SrNi₄As₂ [R3̄m, #166] by r²SCAN → Ni 3d electron count per atom (filled states) 8.9, centroid of the occupied Ni 3d PDOS (EF = 0) -1.88 eV, As 4s electron count per atom (filled states) 1.7, centroid of the occupied As 4s PDOS (EF = 0) -11.99 eV, As 4p electron count per atom (filled states) 4.1, centroid of the occupied As 4p PDOS (EF = 0) -4.25 eV